Calculated properties

## SbO(AsO4) [C2/c]
r2SCAN results
bulk over shear modulus: 1.92
longitudinal sound speed: 5.44 km/s
transverse sound speed: 3.02 km/s
mean sound speed: 3.36 km/s
Debye temperature: 421 K
minimum lattice thermal conductivity: 1.1 W/(m K)

## Ag6ScF12 [R-3]
r2SCAN results
bulk over shear modulus: 4.43
longitudinal sound speed: 3.94 km/s
transverse sound speed: 1.64 km/s
mean sound speed: 1.86 km/s
Debye temperature: 225 K
minimum lattice thermal conductivity: 0.67 W/(m K)

## Tl [P63/mmc]
r2SCAN results
remark: metallic, and in good metals electrons carry most of the heat
bulk over shear modulus: 5.73
longitudinal sound speed: 1.87 km/s
transverse sound speed: 0.70 km/s
mean sound speed: 0.80 km/s
Debye temperature: 76 K
minimum lattice thermal conductivity: 0.19 W/(m K)
expt.: longitudinal speed of sound 1.63 km/s (hcp), transverse speed of sound 480 m/s, Debye temperature 100 K (hexagonal)

## Sn3Te2Se [P-3m1]
r²SCAN+rVV10 results
bulk over shear modulus: 1.55
longitudinal sound speed: 3.81 km/s
transverse sound speed: 2.24 km/s
mean sound speed: 2.49 km/s
Debye temperature: 238 K
minimum lattice thermal conductivity: 0.48 W/(m K)

## Mg4AgAu2 [R-3m]
r2SCAN results
remark: metallic, and in good metals electrons carry most of the heat
bulk over shear modulus: 2.07
longitudinal sound speed: 3.99 km/s
transverse sound speed: 2.16 km/s
mean sound speed: 2.41 km/s
Debye temperature: 268 K
minimum lattice thermal conductivity: 0.64 W/(m K)

## HfMn2 [P63/mmc]
r2SCAN results
remark: metallic, and in good metals electrons carry most of the heat
bulk over shear modulus: 1.02
longitudinal sound speed: 4.61 km/s
transverse sound speed: 3.00 km/s
mean sound speed: 3.29 km/s
Debye temperature: 390 K
minimum lattice thermal conductivity: 0.94 W/(m K)

## Ca2CuGa3Al4 [P-4m2]
r2SCAN results
remark: metallic, and in good metals electrons carry most of the heat
bulk over shear modulus: 1.82
longitudinal sound speed: 5.49 km/s
transverse sound speed: 3.09 km/s
mean sound speed: 3.44 km/s
Debye temperature: 382 K
minimum lattice thermal conductivity: 0.90 W/(m K)

## Sr2CaGe2 [P4/mbm]
r2SCAN results
remark: metallic, and in good metals electrons carry most of the heat
bulk over shear modulus: 1.45
longitudinal sound speed: 4.29 km/s
transverse sound speed: 2.57 km/s
mean sound speed: 2.85 km/s
Debye temperature: 271 K
minimum lattice thermal conductivity: 0.54 W/(m K)

## BaSn2Te3 [P-3m1]
r²SCAN+rVV10 results
bulk over shear modulus: 1.71
longitudinal sound speed: 3.50 km/s
transverse sound speed: 2.01 km/s
mean sound speed: 2.23 km/s
Debye temperature: 202 K
minimum lattice thermal conductivity: 0.39 W/(m K)

## Ba2RhAg [P21/m]
r2SCAN results
remark: metallic, and in good metals electrons carry most of the heat
bulk over shear modulus: 2.45
longitudinal sound speed: 2.65 km/s
transverse sound speed: 1.36 km/s
mean sound speed: 1.53 km/s
Debye temperature: 144 K
minimum lattice thermal conductivity: 0.30 W/(m K)

## Ba4MgSb3O12 [Im-3m]
r2SCAN results
remark: metallic, and in good metals electrons carry most of the heat
bulk over shear modulus: 1.54
longitudinal sound speed: 6.17 km/s
transverse sound speed: 3.64 km/s
mean sound speed: 4.03 km/s
Debye temperature: 497 K
minimum lattice thermal conductivity: 1.3 W/(m K)

## BaBi2Al2O7 [R32]
r2SCAN results
bulk over shear modulus: 2.72
longitudinal sound speed: 3.88 km/s
transverse sound speed: 1.93 km/s
mean sound speed: 2.16 km/s
Debye temperature: 247 K
minimum lattice thermal conductivity: 0.63 W/(m K)